First-principles data

compound & symmetry & theory & result \\
\hline
orthorhombic CrH2 & Pnma & DFT-PBEsol & cell volume 63.36 Å³; number of formula units Z 4 \\
TiAl & R-3m & DFT-r2SCAN & cell volume (hexagonal axes, Z = 3) 99.54 Å³ \\
rhombohedral LiH & R3m & DFT (LDA) & cell volume (hexagonal axes) 92.65 Å³; number of atoms in the cell 12 \\
orthorhombic Mg2Cd2SeTe3 & Amm2 & DFT-HSE06 & cell volume (16 atoms) 522.6 Å³ \\